crystal & symmetry & functional & remark & result & experiment \\
\hline
zinc-blende cadmium telluride & F-43m & r2SCAN+rVV10 and r2SCAN & signs depend on the cell's orientation & piezoelectric tensor component e$_{14}$ 0.09 C m⁻² & piezoelectric coefficient e14 = 0.0335 C/m² (zincblende, 77 K) \\
Al$_{3}$InTe$_{4}$ & P6$_{3}$mc & r2SCAN+rVV10 and r2SCAN & signs depend on the cell's orientation & piezoelectric tensor component e$_{15}$ -0.03 C m⁻²; piezoelectric tensor component e$_{31}$ -0.02 C m⁻²; piezoelectric tensor component e$_{33}$ -0.09 C m⁻² & - \\
AgYSeS & P2$_{1}$ & r²SCAN & signs depend on the cell's orientation & piezoelectric tensor component e$_{14}$ 0.36 C m⁻²; piezoelectric tensor component e$_{16}$ -0.01 C m⁻²; piezoelectric tensor component e$_{21}$ -0.03 C m⁻²; piezoelectric tensor component e$_{22}$ -0.04 C m⁻²; piezoelectric tensor component e$_{23}$ 0.18 C m⁻²; piezoelectric tensor component e$_{25}$ -0.08 C m⁻² & - \\
indium(III) sulfide (In$_{2}$S$_{3}$) & Cc & r2SCAN+rVV10 and r2SCAN & signs depend on the cell's orientation & piezoelectric tensor component e$_{11}$ -0.26 C m⁻²; piezoelectric tensor component e$_{12}$ 0.28 C m⁻²; piezoelectric tensor component e$_{13}$ 0.02 C m⁻²; piezoelectric tensor component e$_{15}$ -0.21 C m⁻²; piezoelectric tensor component e$_{24}$ -0.10 C m⁻²; piezoelectric tensor component e$_{26}$ 0.24 C m⁻² & - \\
Al$_{2}$AuAgO$_{4}$ & P-6m2 & r²SCAN & signs depend on the cell's orientation & piezoelectric tensor component e$_{22}$ -0.04 C m⁻² & - \\
Ga$_{2}$YLaO$_{6}$ & Pmc2$_{1}$ & r²SCAN & signs depend on the cell's orientation & piezoelectric tensor component e$_{15}$ -0.12 C m⁻²; piezoelectric tensor component e$_{24}$ -0.04 C m⁻²; piezoelectric tensor component e$_{31}$ -0.13 C m⁻²; piezoelectric tensor component e$_{32}$ 0.24 C m⁻²; piezoelectric tensor component e$_{33}$ -0.24 C m⁻² & - \\
PtSi$_{3}$As$_{2}$ & P1 & r²SCAN & signs depend on the cell's orientation & piezoelectric tensor component e$_{31}$ -0.05 C m⁻²; piezoelectric tensor component e$_{32}$ -0.01 C m⁻²; piezoelectric tensor component e$_{33}$ 0.16 C m⁻²; piezoelectric tensor component e$_{34}$ -0.24 C m⁻²; piezoelectric tensor component e$_{35}$ 0.12 C m⁻²; piezoelectric tensor component e$_{36}$ 0.06 C m⁻² & - \\
GaInZnSeS$_{3}$ & P1 & r²SCAN & signs depend on the cell's orientation & piezoelectric tensor component e$_{21}$ 0.02 C m⁻²; piezoelectric tensor component e$_{22}$ 0.02 C m⁻²; piezoelectric tensor component e$_{23}$ 0.02 C m⁻²; piezoelectric tensor component e$_{24}$ -0.09 C m⁻²; piezoelectric tensor component e$_{25}$ -0.16 C m⁻²; piezoelectric tensor component e$_{26}$ 0.01 C m⁻² & - \\
LiKN$_{2}$H$_{4}$S$_{2}$O$_{6}$ & P2$_{1}$ & r²SCAN & signs depend on the cell's orientation & piezoelectric tensor component e$_{34}$ 0.01 C m⁻²; piezoelectric tensor component e$_{36}$ 0.04 C m⁻² & - \\
AlMg$_{2}$AgTe$_{4}$ & I-42m & r2SCAN+rVV10 and r2SCAN & signs depend on the cell's orientation & piezoelectric tensor component e$_{14}$ -0.14 C m⁻²; piezoelectric tensor component e$_{36}$ -0.08 C m⁻² & - \\
RhCuCaF$_{6}$ & P4$_{2}$nm & r²SCAN & signs depend on the cell's orientation & piezoelectric tensor component e$_{15}$ 0.26 C m⁻²; piezoelectric tensor component e$_{31}$ 0.01 C m⁻²; piezoelectric tensor component e$_{33}$ -0.31 C m⁻² & - \\
CrLaSrO$_{4}$ & I4mm & r2SCAN+U and HSE06 & signs depend on the cell's orientation & piezoelectric tensor component e$_{15}$ 0.38 C m⁻²; piezoelectric tensor component e$_{31}$ 0.16 C m⁻²; piezoelectric tensor component e$_{33}$ -0.56 C m⁻² & - \\
V$_{4}$MnNiO$_{12}$ & C2 & r2SCAN+U and HSE06 & signs depend on the cell's orientation & piezoelectric tensor component e$_{34}$ 0.08 C m⁻²; piezoelectric tensor component e$_{36}$ -0.04 C m⁻² & - \\
ZnCaSrSbAs & Cmc2$_{1}$ & r2SCAN+rVV10 and r2SCAN & signs depend on the cell's orientation & piezoelectric tensor component e$_{15}$ 0.06 C m⁻²; piezoelectric tensor component e$_{24}$ 0.43 C m⁻²; piezoelectric tensor component e$_{31}$ 0.10 C m⁻²; piezoelectric tensor component e$_{32}$ 0.78 C m⁻²; piezoelectric tensor component e$_{33}$ -0.65 C m⁻² & - \\
O$_{12}$S$_{3}$TiZn & R3c, no. 161 & r²SCAN & signs depend on the cell's orientation & piezoelectric tensor component e$_{15}$ 0.14 C m⁻²; piezoelectric tensor component e$_{22}$ 0.22 C m⁻²; piezoelectric tensor component e$_{31}$ 0.02 C m⁻²; piezoelectric tensor component e$_{33}$ -0.14 C m⁻² & - \\
InGa3N4 & P-43m & r²SCAN & signs depend on the cell's orientation & piezoelectric tensor component e$_{14}$ 0.44 C m⁻² & - \\
BeCdSe$_{2}$ & Cm & r²SCAN & signs depend on the cell's orientation & piezoelectric tensor component e$_{31}$ -0.03 C m⁻²; piezoelectric tensor component e$_{32}$ -0.03 C m⁻²; piezoelectric tensor component e$_{33}$ 0.01 C m⁻²; piezoelectric tensor component e$_{35}$ -0.07 C m⁻² & - \\
CuMg$_{2}$O$_{6}$Te & P1, no. 1 & r2SCAN and HSE06 & signs depend on the cell's orientation & piezoelectric tensor component e$_{21}$ 0.00 C m⁻²; piezoelectric tensor component e$_{22}$ -0.46 C m⁻²; piezoelectric tensor component e$_{23}$ -0.20 C m⁻²; piezoelectric tensor component e$_{24}$ 0.32 C m⁻²; piezoelectric tensor component e$_{25}$ -0.14 C m⁻²; piezoelectric tensor component e$_{26}$ 0.07 C m⁻² & - \\
SnAg$_{2}$SrS$_{4}$ & I222 & r²SCAN & signs depend on the cell's orientation & piezoelectric tensor component e$_{14}$ -0.14 C m⁻²; piezoelectric tensor component e$_{25}$ -0.05 C m⁻²; piezoelectric tensor component e$_{36}$ 0.00 C m⁻² & - \\
Ag$_{2}$SrSiSeS$_{3}$ & P1 & r²SCAN & signs depend on the cell's orientation & piezoelectric tensor component e$_{11}$ 0.05 C m⁻²; piezoelectric tensor component e$_{12}$ -0.08 C m⁻²; piezoelectric tensor component e$_{13}$ -0.20 C m⁻²; piezoelectric tensor component e$_{14}$ -0.03 C m⁻²; piezoelectric tensor component e$_{15}$ 0.01 C m⁻²; piezoelectric tensor component e$_{16}$ -0.02 C m⁻² & - \\
VAs$_{2}$O$_{7}$ & P2$_{1}$ & r2SCAN+U and HSE06 & signs depend on the cell's orientation & piezoelectric tensor component e$_{14}$ 0.04 C m⁻²; piezoelectric tensor component e$_{16}$ 0.20 C m⁻²; piezoelectric tensor component e$_{21}$ -0.32 C m⁻²; piezoelectric tensor component e$_{22}$ 0.03 C m⁻²; piezoelectric tensor component e$_{23}$ -0.25 C m⁻²; piezoelectric tensor component e$_{25}$ -0.03 C m⁻² & - \\
RuFeLaSrO$_{6}$ & Pc & r2SCAN+U and HSE06 & signs depend on the cell's orientation & piezoelectric tensor component e$_{31}$ 0.08 C m⁻²; piezoelectric tensor component e$_{32}$ -0.03 C m⁻²; piezoelectric tensor component e$_{33}$ -0.05 C m⁻²; piezoelectric tensor component e$_{35}$ -0.14 C m⁻² & - \\
nickel stannate (NiSnO$_{3}$) & R3c & r2SCAN+U and HSE06 & signs depend on the cell's orientation & piezoelectric tensor component e$_{15}$ 0.23 C m⁻²; piezoelectric tensor component e$_{22}$ 0.13 C m⁻²; piezoelectric tensor component e$_{31}$ -0.02 C m⁻²; piezoelectric tensor component e$_{33}$ -0.53 C m⁻² & - \\
CdMgSe$_{2}$ & Cm & r2SCAN+rVV10 and r2SCAN & signs depend on the cell's orientation & piezoelectric tensor component e$_{11}$ -0.24 C m⁻²; piezoelectric tensor component e$_{12}$ 0.11 C m⁻²; piezoelectric tensor component e$_{13}$ 0.14 C m⁻²; piezoelectric tensor component e$_{15}$ -0.10 C m⁻²; piezoelectric tensor component e$_{24}$ 0.20 C m⁻²; piezoelectric tensor component e$_{26}$ 0.10 C m⁻² & - \\
Sb$_{2}$O$_{9}$S$_{2}$ & P4$_{1}$2$_{1}$2 & r²SCAN & signs depend on the cell's orientation & piezoelectric tensor component e$_{14}$ -0.29 C m⁻² & - \\
AlPd$_{2}$Hf$_{2}$Sb & I-42d & r²SCAN & signs depend on the cell's orientation & piezoelectric tensor component e$_{14}$ -0.31 C m⁻²; piezoelectric tensor component e$_{36}$ -0.27 C m⁻² & - \\
In$_{2}$Li$_{2}$GeS$_{6}$ & Cc & r²SCAN & signs depend on the cell's orientation & piezoelectric tensor component e$_{11}$ 0.16 C m⁻²; piezoelectric tensor component e$_{12}$ -0.04 C m⁻²; piezoelectric tensor component e$_{13}$ -0.03 C m⁻²; piezoelectric tensor component e$_{15}$ 0.07 C m⁻²; piezoelectric tensor component e$_{24}$ 0.15 C m⁻²; piezoelectric tensor component e$_{26}$ -0.15 C m⁻² & - \\
MoTa$_{12}$O$_{33}$ & C2 & r²SCAN & signs depend on the cell's orientation & piezoelectric tensor component e$_{14}$ -0.03 C m⁻²; piezoelectric tensor component e$_{16}$ -0.01 C m⁻²; piezoelectric tensor component e$_{21}$ -0.04 C m⁻²; piezoelectric tensor component e$_{22}$ 0.00 C m⁻²; piezoelectric tensor component e$_{23}$ 0.06 C m⁻²; piezoelectric tensor component e$_{25}$ 0.01 C m⁻² & - \\
half-Heusler SnPtTh & - & r²SCAN & signs depend on the cell's orientation & piezoelectric tensor component e$_{14}$ 0.51 C m⁻² & - \\
MgBiO$_{3}$ & R3 & r²SCAN & signs depend on the cell's orientation & piezoelectric tensor component e$_{11}$ 0.06 C m⁻²; piezoelectric tensor component e$_{14}$ 0.02 C m⁻²; piezoelectric tensor component e$_{15}$ -0.26 C m⁻²; piezoelectric tensor component e$_{22}$ 0.21 C m⁻²; piezoelectric tensor component e$_{31}$ -0.76 C m⁻²; piezoelectric tensor component e$_{33}$ -0.55 C m⁻² & - \\
TiAlFeO$_{5}$ & Cmc2$_{1}$ & r2SCAN+U and HSE06 & signs depend on the cell's orientation & piezoelectric tensor component e$_{15}$ -0.06 C m⁻²; piezoelectric tensor component e$_{24}$ 0.27 C m⁻²; piezoelectric tensor component e$_{31}$ 0.20 C m⁻²; piezoelectric tensor component e$_{32}$ -0.20 C m⁻²; piezoelectric tensor component e$_{33}$ 0.05 C m⁻² & - \\
AgPdBF$_{6}$ & P1 & r²SCAN & signs depend on the cell's orientation & piezoelectric tensor component e$_{21}$ 0.19 C m⁻²; piezoelectric tensor component e$_{22}$ 0.30 C m⁻²; piezoelectric tensor component e$_{23}$ -0.19 C m⁻²; piezoelectric tensor component e$_{24}$ -0.22 C m⁻²; piezoelectric tensor component e$_{25}$ -0.09 C m⁻²; piezoelectric tensor component e$_{26}$ 0.05 C m⁻² & - \\